Calculated properties

Cd4SSeTe2 in #8 / MACE-MPA-0+D3(BJ) (machine-learned potential) / unit cell volume 494.2 Å³ / number of formula units Z 2
RuCoNiSi6 in #156 / GGA-PBEsol / unit cell volume 120.4 Å³ / number of atoms in the cell 9
Ru4Co5 in I4/mmm / HSEsol (remark: doubtful) / unit cell volume 220.4 Å³ / number of atoms in the cell 18
half-Heusler HfRuSb / r2SCAN meta-GGA / unit cell volume 248.0 Å³ / number of atoms in the cell 12
Ca2Au5Al2 in #123 / optPBE-vdW / unit cell volume (9 atoms) 188.7 Å³ / volume per atom 20.97 Å³
Ti5CoIn2N2 in #139 / GGA-PBEsol (remark: not the ground state) / unit cell volume (20 atoms) 274.5 Å³
Sn3Se2Br2 in #11 / r2SCAN meta-GGA / unit cell volume (Z = 2) 435.7 Å³
Li2Fe2MoO5 in #12 / r2SCAN+U / unit cell volume (40 atoms) 386.8 Å³ / volume per atom 9.670 Å³